{"compound": "Pr₂S₂Te", "space_group": "No. 139", "method": "MACE-MPA-0 (machine-learned potential)", "unit-cell volume [Å³]": 308.1, "number of atoms in the cell": 10}
{"compound": "Al₂InCo₃", "space_group": "No. 123", "method": "LDA", "cell volume [Å³]": 72.18, "number of formula units Z": 1}
{"compound": "Cu₆CaO₈", "space_group": "No. 200", "method": "r2SCAN", "unit cell volume [Å³]": 157.9, "number of formula units Z": 1}
{"compound": "Pb2MoWO8", "space_group": "I-4", "method": "PBE", "cell volume V (24 atoms) [Å³]": 378.1}
{"compound": "In₄Pd₃Ni", "space_group": "No. 229", "method": "PBEsol", "cell volume (Z = 2) [Å³]": 266.5}
{"compound": "germanium dioxide (GeO₂)", "space_group": "No. 20", "method": "PBE", "unit-cell volume (Z = 8) [Å³]": 408.4}
{"compound": "Rb2O6IBr", "space_group": "Cm", "method": "PBEsol", "volume of the conventional unit cell [Å³]": 355.3, "number of formula units Z": 2, "volume per atom [Å³]": 17.77}
{"compound": "CoAl", "space_group": "R-3m", "method": "PBEsol", "unit cell volume (hexagonal axes) [Å³]": 67.46, "number of formula units Z": 3}
{"compound": "GaInSTe", "space_group": "No. 69", "method": "optB88-vdW", "volume of the unit cell [Å³]": 905.3, "number of formula units Z": 8}
{"compound": "C₁₁H₁₃BrN₂O", "space_group": "No. 4", "method": "r2SCAN+rVV10", "cell volume [Å³]": 535.9, "number of atoms in the cell": 56, "volume per atom [Å³]": 9.570}
{"compound": "Au2PbGeSe4", "space_group": "I-4", "method": "RPBE", "cell volume V [Å³]": 503.6, "number of atoms in the cell": 16}
{"compound": "RhTiSc", "space_group": "No. 129", "method": "r2SCAN", "volume of the unit cell [Å³]": 106.3, "number of atoms in the cell": 6}